First-principles data

* orthorhombic Ba(OH)Br (barium hydroxybromide) (Pnma, orthorhombic): r²SCAN unit-cell volume 351.2 Å³, number of formula units Z 4, volume per atom 21.95 Å³
* trigonal Ba2NF (P-3m1, trigonal): PBE unit-cell volume 91.16 Å³, number of atoms in the cell 4, volume per atom 22.79 Å³
* Y2Rh6BC (Fm-3m): MS1 unit-cell volume (40 atoms) 575.7 Å³
* orthorhombic potassium sodium gold telluride (KNaAu2Te2) (Amm2, orthorhombic): r²SCAN unit-cell volume 398.7 Å³, number of formula units Z 2
* tetragonal barium silver sulfide (BaAgS2) (P4/mmm, tetragonal): MACE-MPA-0 (machine-learned potential) unit-cell volume 106.4 Å³, number of formula units Z 1, volume per atom 26.59 Å³
* zinc-blende AlAs (F-43m): LDA unit-cell volume (Z = 4) 178.6 Å³
* cubic Pd7Li intermetallic (Fm-3m, cubic): r²SCAN unit-cell volume (32 atoms) 466.3 Å³
* orthorhombic lutetium niobium oxide (LuNbO3) (Pbca, orthorhombic): r²SCAN unit-cell volume 493.2 Å³, number of formula units Z 8
* rutile stannic oxide: PBE unit-cell volume 76.97 Å³, number of atoms in the cell 6, volume per atom 12.83 Å³
* tetragonal BaZn2PtAu intermetallic (I4mm, tetragonal): rVV10 unit-cell volume 230.8 Å³, number of formula units Z 2
* orthorhombic tantalum palladium silicide (TaPd3Si5) (Imm2, orthorhombic): r²SCAN unit-cell volume (Z = 2) 298.7 Å³
* trigonal Ag2CuAl intermetallic (P3m1, trigonal): PET-OMat-S (machine-learned potential) unit-cell volume (Z = 1) 63.24 Å³